First-principles data

Q: What does GGA-PBEsol give for ThSi2-type YSi2 in I41/amd?
A: The mass per unit volume is 4.294 g/cc, the average nearest-neighbour interatomic distance is 2.561 angstrom, the a is 3.930 angstrom, the lattice parameter c is 14.53 angstrom and the average Y-site bond length (12 nearest neighbors) is 3.060 angstrom.
In the lab, it shows a density of 4.39 g/cm³ (tetragonal, theoretical density) and a = 4.04, c = 13.42 Å (alpha-ThSi2 type).

Q: What does r²SCAN give for Ag₃HgRu₄O₁₂ in #160?
A: The mass per unit volume is 7.17 g/cc, the formation energy ΔEcp relative to the most competing phases is 40 meV/atom, the cohesive energy is 4.21 eV per atom and the density of states at the Fermi energy is 0.07 per eV per atom.

Q: What does a learned potential give for amorphous Si51La49 oxynitride with 14% N?
A: The ρ_mass is 4.652 g/cc, the atomic number density is 68.367 atoms/nm³ and the mean cation coordination number is 5.591.

Task: estimate the r²SCAN result for ScPt₅B in #123 (remark: elastically unstable).
Answer: mass per unit volume 16.8 g/cc

Task: estimate the optB86b-vdW result for InAsTe₃ in #11.
Answer: mass per unit volume 6.37 g/cc, formation energy ΔEcp relative to the most competing phases 12 meV/atom and density of states at the Fermi energy 0.11 per eV per atom

Task: estimate the r2SCAN+rVV10 result for a-ZrO₂-HfO₂ (molar ratio 90:10) (remark: a learned potential made the glass).
Answer: dens. 5.98 g/cc

Task: estimate the GGA-PBEsol result for Mn8CoNi3Al4 in P-43m (-0.8% uniaxial strain along [110]) (remark: doubtful).
Answer: mass per unit volume 7.078 g/cc, average nearest-neighbour interatomic distance 2.454 angstrom, shortest Co–neighbor distance in the first coordination shell 2.444 angstrom, longest center-to-vertex distance in the Co coordination polyhedron 2.461 angstrom and mean strain normal to the load axis 0.372 %

Task: estimate the r²SCAN result for HfCoGe in #62.
Answer: mass per unit volume 11.38 g/cc, formation energy ΔEcp relative to the most competing phases -74 meV/atom, cohesive energy 5.64 eV per atom and density of states at the Fermi energy 0.41 per eV per atom

Task: estimate the r²SCAN result for BaVO2(AsO4) in P21/c.
Answer: mass per unit volume 4.56 g/cc, formation energy ΔEcp relative to the most competing phases -14 meV/atom and cohesive energy 5.35 eV per atom

Task: estimate the r2SCAN+rVV10 result for BiSbS3 in R3m.
Answer: mass per unit volume 5.61 g/cc, formation energy ΔEcp relative to the most competing phases 60 meV/atom and cohesive energy 3.24 eV per atom

Task: estimate the r2SCAN+rVV10 result for Na₄Zn₂SnGeS₈ in #1.
Answer: mass per unit volume 3.10 g/cc, formation energy ΔEcp relative to the most competing phases 42 meV/atom and cohesive energy 3.47 eV per atom

Task: estimate the r²SCAN result for Ni₅₀W₂₈B₂₂ amorphous alloy (at.%) (remark: a learned potential made the glass).
Answer: dens. 12.5 g/cc